Calculated properties

We ran r2SCAN on Sc6Ni2In (space group Immm) and found that its bulk modulus is 77 GPa.